{"compound": "trigonal TaSi5C6", "space_group": "P3m1, No. 156", "method": "GFN1-xTB (tight binding)", "conventional cell volume [Å³]": 140.3, "number of atoms in the cell": 12}
{"compound": "tetragonal LiNa2BN2", "space_group": "I4/mmm, No. 139", "method": "PET-OMAD-S (machine-learned potential)", "conventional cell volume (Z = 2) [Å³]": 161.3}
{"compound": "tetragonal Cs3TlF4", "space_group": "I4/mmm, No. 139", "method": "DFT-r2SCAN", "conventional cell volume (Z = 4) [Å³]": 755.8}
{"compound": "Cs2LiSb", "space_group": "Cmcm", "method": "r²SCAN+rVV10", "conventional cell volume (Z = 4) [Å³]": 681.1}
{"compound": "orthorhombic Mn4VPtC2", "space_group": "Immm, No. 71", "method": "DFT-PBEsol", "conventional cell volume [Å³]": 158.2, "number of formula units Z": 2}
{"compound": "trigonal Y3PTe2", "space_group": "P-3m1, No. 164", "method": "r²SCAN+SOC", "conventional cell volume [Å³]": 162.5, "number of atoms in the cell": 6}
{"compound": "tetragonal CaYFe2O5", "space_group": "P4/mmm, No. 123", "method": "DFT-PBEsol", "conventional cell volume (Z = 1) [Å³]": 100.0, "volume per atom [Å³]": 11.11}
{"compound": "orthorhombic WAu5", "space_group": "Cmmm, No. 65", "method": "r²SCAN+SOC", "conventional cell volume (12 atoms) [Å³]": 205.1}